DFT results

Q: What does r2SCAN+rVV10 give for BiCdInBr₆ [P3̄1c]?
A: The absolute value of eQV_zz/h at the bromine nucleus is 155 MHz and the highest-frequency Br NQR line is 80.8 MHz.

Task: estimate the r2SCAN+U result for KCu(CO3)F [Pmc21].
Answer: absolute value of eQV_zz/h at the copper nucleus 87.0 MHz, highest-frequency Cu NQR line 44.3 MHz, electric field gradient V_zz at C 2.81 ×10²¹ V/m², η_Q(C) 0.28, electric field gradient V_zz at F 13.5 ×10²¹ V/m² and η_Q(F) 0.21

Task: estimate the r²SCAN result for Zr₂MoB₆ [P6/mmm].
Answer: absolute value of eQV_zz/h at the molybdenum nucleus 1.09 MHz, highest-frequency Mo NQR line 0.327 MHz, electric field gradient V_zz at B -0.46 ×10²¹ V/m², η_Q(B) 0.15, absolute value of eQV_zz/h at the boron nucleus 0.455 MHz and highest-frequency B NQR line 0.228 MHz

Q: What does r²SCAN give for Sr₂IrIn₃ [P6₃/mmc]?
A: The absolute value of eQV_zz/h at the indium nucleus is 256 MHz and the highest-frequency In NQR line is 42.7 MHz.

Task: estimate the r²SCAN result for La6Ru2Pd [C2/m].
Answer: absolute value of eQV_zz/h at the palladium nucleus 118 MHz and highest-frequency Pd NQR line 34.2 MHz

Task: estimate the r2SCAN+rVV10 result for C₉H₇NO [P2₁/c].
Answer: absolute value of eQV_zz/h at the nitrogen nucleus 2.96 MHz and highest-frequency N NQR line 2.53 MHz

Task: estimate the r²SCAN result for CuScSnSe₃ [C2/m].
Answer: absolute value of eQV_zz/h at the scandium nucleus 5.50 MHz, highest-frequency Sc NQR line 1.15 MHz, electric field gradient V_zz at Sn 6.50 ×10²¹ V/m² and η_Q(Sn) 0.38

Task: estimate the r²SCAN result for V₂CrRh [P4/mmm].
Answer: absolute value of eQV_zz/h at the chromium nucleus 7.98 MHz, highest-frequency Cr NQR line 3.99 MHz, electric field gradient V_zz at Rh -3.49 ×10²¹ V/m² and η_Q(Rh) 0.00

Task: estimate the r2SCAN+rVV10 result for C₁₄H₁₁ClN₂OS [P1̄].
Answer: absolute value of eQV_zz/h at the sulfur nucleus 33.0 MHz, highest-frequency S NQR line 18.9 MHz, electric field gradient V_zz at Cl 34.3 ×10²¹ V/m², η_Q(Cl) 0.09, absolute value of eQV_zz/h at the chlorine nucleus 67.7 MHz and highest-frequency Cl NQR line 33.9 MHz

Task: estimate the r²SCAN result for Sr₂Pd₃In₂ [C2/m].
Answer: absolute value of eQV_zz/h at the indium nucleus 67.9 MHz and highest-frequency In NQR line 11.2 MHz

Q: What does r²SCAN give for TiNb₂Au [P4/mmm]?
A: The absolute value of eQV_zz/h at the niobium nucleus is 23.0 MHz and the highest-frequency Nb NQR line is 3.79 MHz.

Q: What does r²SCAN give for SrPdZnGa [R3m]?
A: The absolute value of eQV_zz/h at the palladium nucleus is 190 MHz, the highest-frequency Pd NQR line is 56.9 MHz, the electric field gradient V_zz at Zn is 10.6 ×10²¹ V/m², the η_Q(Zn) is 0.00, the absolute value of eQV_zz/h at the zinc nucleus is 31.4 MHz and the highest-frequency Zn NQR line is 9.42 MHz.

Task: estimate the r²SCAN result for Ca₂RhSnGe [C2/m].
Answer: absolute value of eQV_zz/h at the germanium nucleus 35.8 MHz and highest-frequency Ge NQR line 5.90 MHz

Task: estimate the r2SCAN+rVV10 result for La4GeBiSe2 [P2/m].
Answer: absolute value of eQV_zz/h at the bismuth nucleus 51.1 MHz and highest-frequency Bi NQR line 7.95 MHz

Q: What does r2SCAN+rVV10 give for C₅H₃CoN₈NaO₂ [C2/c]?
A: The absolute value of eQV_zz/h at the cobalt nucleus is 104 MHz and the highest-frequency Co NQR line is 22.0 MHz.

Task: estimate the r²SCAN result for ScZrCr₄ [I4̄m2].
Answer: absolute value of eQV_zz/h at the zirconium nucleus 20.1 MHz, highest-frequency Zr NQR line 6.02 MHz, electric field gradient V_zz at Cr 2.59 ×10²¹ V/m², η_Q(Cr) 0.67, absolute value of eQV_zz/h at the chromium nucleus 9.41 MHz and highest-frequency Cr NQR line 5.05 MHz

Task: estimate the r2SCAN+U result for NiCo₂F₆ [P4₂/mnm].
Answer: absolute value of eQV_zz/h at the cobalt nucleus 100 MHz and highest-frequency Co NQR line 21.5 MHz

Q: What does r2SCAN+rVV10 give for CsCrP₂Se₅S₂ [C2]?
A: The absolute value of eQV_zz/h at the sulfur nucleus is 30.6 MHz and the highest-frequency S NQR line is 15.7 MHz.

Task: estimate the r²SCAN result for BaPdAl3 [Cmcm].
Answer: absolute value of eQV_zz/h at the palladium nucleus 80.3 MHz and highest-frequency Pd NQR line 23.9 MHz

Q: What does r²SCAN give for Nb6MoCr [I4/mmm]?
A: The absolute value of eQV_zz/h at the chromium nucleus is 1.48 MHz and the highest-frequency Cr NQR line is 0.741 MHz.

Q: What does r2SCAN+rVV10 give for Nb₃Br₇Cl [P3m1]?
A: The absolute value of eQV_zz/h at the chlorine nucleus is 3.25 MHz and the highest-frequency Cl NQR line is 1.63 MHz.

Task: estimate the r2SCAN+rVV10 result for Rb₂Mg₃GeP₄ [C222].
Answer: absolute value of eQV_zz/h at the germanium nucleus 5.68 MHz, highest-frequency Ge NQR line 0.947 MHz, electric field gradient V_zz at P 8.93 ×10²¹ V/m² and η_Q(P) 0.24

Q: What does r²SCAN give for LaMnIrGe₂ [I4̄m2]?
A: The absolute value of eQV_zz/h at the manganese nucleus is 4.94 MHz, the highest-frequency Mn NQR line is 1.47 MHz, the electric field gradient V_zz at Ge is 7.96 ×10²¹ V/m², the η_Q(Ge) is 0.66, the absolute value of eQV_zz/h at the germanium nucleus is 37.7 MHz and the highest-frequency Ge NQR line is 6.06 MHz.

Task: estimate the r²SCAN result for Hf₂MoSn [P4/mmm].
Answer: absolute value of eQV_zz/h at the molybdenum nucleus 5.40 MHz, highest-frequency Mo NQR line 1.62 MHz, electric field gradient V_zz at Sn -2.41 ×10²¹ V/m² and η_Q(Sn) 0.00

Q: What does r²SCAN give for Rh₅Zn₂InB₂ [P4/mbm]?
A: The absolute value of eQV_zz/h at the indium nucleus is 30.2 MHz, the highest-frequency In NQR line is 5.03 MHz, the electric field gradient V_zz at B is 0.52 ×10²¹ V/m², the η_Q(B) is 0.37, the absolute value of eQV_zz/h at the boron nucleus is 0.514 MHz and the highest-frequency B NQR line is 0.263 MHz.

Q: What does r²SCAN give for Mg3MnN3 [P63/mmc]?
A: The absolute value of eQV_zz/h at the manganese nucleus is 23.6 MHz, the highest-frequency Mn NQR line is 7.09 MHz, the electric field gradient V_zz at N is 0.89 ×10²¹ V/m², the η_Q(N) is 0.16, the absolute value of eQV_zz/h at the nitrogen nucleus is 0.441 MHz and the highest-frequency N NQR line is 0.348 MHz.

Task: estimate the r²SCAN result for Mg₂AuZn [Cmcm].
Answer: absolute value of eQV_zz/h at the zinc nucleus 18.7 MHz and highest-frequency Zn NQR line 5.19 MHz

Q: What does r²SCAN give for CeRu₂Ge₂ [I4/mmm]?
A: The absolute value of eQV_zz/h at the germanium nucleus is 35.3 MHz and the highest-frequency Ge NQR line is 5.88 MHz.

Task: estimate the r²SCAN result for HfMnRh₂ [P4/mmm].
Answer: absolute value of eQV_zz/h at the manganese nucleus 9.58 MHz, highest-frequency Mn NQR line 2.87 MHz, electric field gradient V_zz at Rh -7.86 ×10²¹ V/m² and η_Q(Rh) 0.08

Task: estimate the r2SCAN+U+rVV10 result for CsMoH₂Br₈ [P1̄].
Answer: absolute value of eQV_zz/h at the molybdenum nucleus 5.02 MHz, highest-frequency Mo NQR line 1.34 MHz, electric field gradient V_zz at H 1.53 ×10²¹ V/m², η_Q(H) 0.01, absolute value of eQV_zz/h at the hydrogen nucleus 0.106 MHz and highest-frequency H NQR line 0.080 MHz

Task: estimate the r²SCAN result for Ba2Cu2Al3 [C2/m].
Answer: absolute value of eQV_zz/h at the copper nucleus 12.3 MHz and highest-frequency Cu NQR line 6.21 MHz

Task: estimate the r²SCAN result for MgSbF₆ [R3̄].
Answer: absolute value of eQV_zz/h at the antimony nucleus 13.6 MHz, highest-frequency Sb NQR line 4.07 MHz, electric field gradient V_zz at F 12.7 ×10²¹ V/m² and η_Q(F) 0.14